Calculated properties

With DFT-r2SCAN, we obtain for tetragonal Ca1 Ga4(112) (space group I4/mmm, #139) (Ga-terminated, with CaGa₂ beneath) a WF of 3.94 eV.